Simulation summary

Calculations on CB electrons in In2S3SeZn (P2/m) with r2SCAN + SOC yield a Seebeck coefficient (1e+18 cm⁻³ doping, 300 K) of -282 μV K⁻¹, a Seebeck coefficient (1e+19 cm⁻³ doping, 300 K) of -116 μV K⁻¹, a Seebeck coefficient (1e+20 cm⁻³ doping, 300 K) of -70 μV K⁻¹ and a Seebeck coefficient (1e+21 cm⁻³ doping, 300 K) of -41 μV K⁻¹.

With HSE06 + SOC, we obtain for hole-type charge carriers in MoO5Sr2 (P1) (remark: The holes are so heavy that they may hop rather than move in bands, which the calculation assumes) a Seebeck coefficient (1e+18 cm⁻³ doping, 300 K) of 784 μV K⁻¹, a Seebeck coefficient (1e+19 cm⁻³ doping, 300 K) of 585 μV K⁻¹, a Seebeck coefficient (1e+20 cm⁻³ doping, 300 K) of 386 μV K⁻¹ and a Seebeck coefficient (1e+21 cm⁻³ doping, 300 K) of 180 μV K⁻¹.